Calculated properties

formula & symmetry & method & result \\
\hline
L10 NiFe & P4/mmm & LDA & volume of the conventional unit cell (Z = 1) 20.64 Å³ \\
CsCl-type caesium bromide & Pm$\bar{3}$m, No. 221 & PBE & cell volume 84.60 Å³; number of atoms in the cell 2 \\
Cs2In2TeS3 & C2/c & r²SCAN+rVV10 & unit-cell volume (64 atoms) 2222 Å³; volume per atom 34.72 Å³ \\
thallium monosulfide & Cmce, No. 64 & r²SCAN+rVV10 & unit cell volume 912.6 Å³; number of formula units Z 16 \\
BaNiO3 & R32 & r²SCAN+U & volume of the unit cell (hexagonal axes, Z = 15) 968.2 Å³; volume per atom 12.91 Å³ \\
Ni$_{2}$Cu$_{14}$Te$_{15}$ & Pm, No. 6 & PBEsol & volume of the unit cell (31 atoms) 671.8 Å³ \\
NiTaSi$_{2}$ & Cmcm, No. 63 & r2SCAN & volume of the unit cell 218.1 Å³; number of formula units Z 4; volume per atom 13.63 Å³ \\
NiLaP & I4$_{1}$md, No. 109 & LDA & cell volume V 216.8 Å³; number of atoms in the cell 12 \\
Sn$_{5}$Co$_{4}$ & P$\bar{3}$m1, No. 164 & r2SCAN & unit cell volume 1814 Å³; number of formula units Z 8 \\
uranyl pyrovanadate & P2$_{1}$/c, No. 14 & HSE06 & conventional cell volume (30 atoms) 508.2 Å³; volume per atom 16.94 Å³ \\
Pd$_{2}$SrAs$_{2}$ & P4/mmm, No. 123 & r2SCAN & unit cell volume (5 atoms) 101.1 Å³ \\
CoPTe & P2$_{1}$/c, No. 14 & PET-OMat-S (machine-learned potential) & volume of the unit cell 206.9 Å³; number of atoms in the cell 12; volume per atom 17.24 Å³ \\
Pt$_{3}$Ta & Fmmm, No. 69 & r2SCAN & unit cell volume (Z = 4) 249.4 Å³ \\
B3 aluminium arsenide & - & GFN1-xTB (tight binding) & unit cell volume 173.6 Å³; number of atoms in the cell 8 \\
ScAl3AsS3 & Immm & PBEsol & unit cell volume 280.6 Å³; number of atoms in the cell 16; volume per atom 17.54 Å³ \\
Sn$_{4}$S$_{3}$Te & C2/m, No. 12 & PET-OMAD-S (machine-learned potential) & unit cell volume 405.8 Å³; number of atoms in the cell 16 \\
SnBi$_{12}$O$_{20}$ & I23, No. 197 & r2SCAN & volume of the unit cell (66 atoms) 1080 Å³ \\
antifluorite Rb2S & Fm-3m & PBEsol & unit cell volume (12 atoms) 450.4 Å³; volume per atom 37.54 Å³ \\
Mo3WSe8 & Imm2 & PBE+D3(BJ) & unit cell volume 474.5 Å³; number of atoms in the cell 24; volume per atom 19.77 Å³ \\
cadmium tin nitride & I4$_{1}$/amd, No. 141 & mBEEF & volume of the unit cell 208.8 Å³; number of formula units Z 4; volume per atom 13.05 Å³ \\
AlIn$_{7}$As$_{8}$ & P3m1, No. 156 & r²SCAN+rVV10 & unit-cell volume 437.8 Å³; number of formula units Z 1; volume per atom 27.36 Å³ \\
Tl$_{2}$TeCl$_{4}$I$_{2}$ & I4/m, No. 87 & HSE06 & cell volume V (18 atoms) 635.2 Å³; volume per atom 35.29 Å³ \\
B11 AgTi & - & PBEsol & cell volume V 66.29 Å³; number of atoms in the cell 4 \\
zinc-blende GeC & F-43m & PET-OMAD-S (machine-learned potential) & unit cell volume 95.08 Å³; number of formula units Z 4 \\
L10 ZnNi & P4/mmm, No. 123 & PBE & cell volume (2 atoms) 24.20 Å³; volume per atom 12.10 Å³ \\
WTa & Amm2, No. 38 & EAM (force field) & unit cell volume 201.5 Å³; number of formula units Z 6; volume per atom 16.79 Å³ \\
Si$_{2}$GeSn & P3m1, No. 156 & PBE & unit cell volume 99.57 Å³; number of formula units Z 1 \\
Zn$_{2}$MgSSe$_{2}$ & Immm, No. 71 & r2SCAN & unit cell volume (12 atoms) 221.5 Å³ \\
CdMg$_{4}$S$_{5}$ & I$\bar{4}$m2, No. 119 & HSE06 & unit cell volume 464.4 Å³; number of formula units Z 2 \\
CdBaSbP & I4/mmm, No. 139 & r²SCAN+rVV10 & unit cell volume 449.1 Å³; number of atoms in the cell 16; volume per atom 28.07 Å³ \\
orthorhombic perovskite GaYO$_{3}$ & - & r²SCAN+D3(BJ)-ATM & cell volume V 218.3 Å³; number of formula units Z 4 \\
TlZnSr$_{4}$ & P4/mmm, No. 123 & HSE06 & unit cell volume 241.5 Å³; number of formula units Z 1 \\